Calculated properties

With r2SCAN, we obtain for PtCu3Au2 (#65) an energy above hull of 0.0 meV/atom, a cohesive energy of 4.15 eV/atom, a states at Fermi level of 0.28 per eV per atom, an unenhanced Sommerfeld coefficient of 3.96 mJ/(mol K²), a density of 15.28 g/cm³ and a formation energy with spin-orbit coupling of -0.117 eV/atom.
Calculations on MgMn2AuN (P4/mmm) with r2SCAN yield an energy above hull of 29 meV/atom, a cohesive energy of 3.84 eV/atom, a states at Fermi level of 0.35 per eV per atom, an unenhanced Sommerfeld coefficient of 4.15 mJ/(mol K²), a density of 8.31 g/cm³ and a formation energy with spin-orbit coupling of -0.576 eV/atom.
Calculations on HfMn2Pt9 (P4/mmm) with r2SCAN yield an energy above hull of 8 meV/atom, a cohesive energy of 6.06 eV/atom, a states at Fermi level of 0.73 per eV per atom, an unenhanced Sommerfeld coefficient of 20.8 mJ/(mol K²), a density of 18.43 g/cm³ and a formation energy with spin-orbit coupling of -0.703 eV/atom.
With r2SCAN+U+rVV10, we obtain for Cu2SbBr6 (C2/m) an energy above hull of 57 meV/atom, a states at Fermi level of 0.38 per eV per atom, an unenhanced Sommerfeld coefficient of 8.01 mJ/(mol K²), a density of 4.63 g/cm³ and a formation energy with spin-orbit coupling of -0.498 eV/atom.
With PBEsol+DMFT, we obtain for Cr3Si-type Nb3Si an electronic heat capacity coefficient γ of 13.108 mJ/(mol K²). As measured, it has a Sommerfeld coefficient of 24 mJ/(mol K²) (A15).
With r2SCAN, we obtain for Hf2WNi (#123) an energy above hull of 170 meV/atom, a cohesive energy of 6.48 eV/atom, a states at Fermi level of 0.78 per eV per atom, an unenhanced Sommerfeld coefficient of 7.36 mJ/(mol K²), a density of 14.53 g/cm³ and a formation energy with spin-orbit coupling of -0.139 eV/atom.
With r2SCAN+rVV10, we obtain for Ba2SiS4 (#62) an isochoric heat capacity (50 K) of 59.5 J/(mol K), an isochoric heat capacity (100 K) of 103.6 J/(mol K), an isochoric heat capacity (200 K) of 140.7 J/(mol K), an isochoric heat capacity (298 K) of 156.1 J/(mol K), an isochoric heat capacity (600 K) of 169.4 J/(mol K) and an isochoric heat capacity (1000 K) of 172.9 J/(mol K).
With r2SCAN, we obtain for Na3GaS3 (#14) a vibrational entropy (50 K) of 27.3 J/(mol K), a vibrational entropy (100 K) of 81.9 J/(mol K), a vibrational entropy (200 K) of 172.9 J/(mol K), a vibrational entropy (298 K) of 235.2 J/(mol K), a vibrational entropy (600 K) of 352.1 J/(mol K) and a vibrational entropy (1000 K) of 440.3 J/(mol K).
Calculations on MnCu3Al6 (#156) with PBEsol+DMFT yield an electronic heat capacity coefficient γ of 27.08 mJ/(mol K²).
Calculations on SrRuO3 (#12) with r2SCAN yield a vibrational entropy (50 K) of 5.5 J/(mol K), a vibrational entropy (100 K) of 22.0 J/(mol K), a vibrational entropy (200 K) of 61.0 J/(mol K), a vibrational entropy (298 K) of 95.0 J/(mol K), a vibrational entropy (600 K) of 170.5 J/(mol K) and a vibrational entropy (1000 K) of 231.5 J/(mol K).
With r2SCAN, we obtain for MgNi2Sn4 (#166) an energy above hull of 4 meV/atom, a cohesive energy of 3.61 eV/atom, a states at Fermi level of 0.33 per eV per atom, an unenhanced Sommerfeld coefficient of 5.46 mJ/(mol K²), a density of 7.13 g/cm³ and a formation energy with spin-orbit coupling of -0.172 eV/atom.
With r2SCAN, we obtain for Mn2Al3 (I4/mmm) an energy above hull of 35 meV/atom, a cohesive energy of 3.70 eV/atom, a states at Fermi level of 0.34 per eV per atom, an unenhanced Sommerfeld coefficient of 4.00 mJ/(mol K²) and a density of 4.46 g/cm³.
With r2SCAN, we obtain for Mg4GaSn (C2/m) an energy above hull of 129 meV/atom, a cohesive energy of 2.24 eV/atom, a states at Fermi level of 0.40 per eV per atom, an unenhanced Sommerfeld coefficient of 5.58 mJ/(mol K²), a density of 3.69 g/cm³ and a formation energy with spin-orbit coupling of -0.078 eV/atom.
With r2SCAN, we obtain for LaCo3Si2 (Imma) an energy above hull of 37 meV/atom, a cohesive energy of 5.08 eV/atom, a states at Fermi level of 0.24 per eV per atom, an unenhanced Sommerfeld coefficient of 3.36 mJ/(mol K²) and a density of 7.30 g/cm³.
With PBEsol+DMFT, we obtain for a two-dimensional crystal of Ni2AsSe2 (#194) (1L) an electronic heat capacity coefficient γ of 6.390 mJ/(mol K²).
Calculations on LiScRu2O6 (#26) with PBEsol+DMFT yield an electronic heat capacity coefficient γ of 31.68 mJ/(mol K²).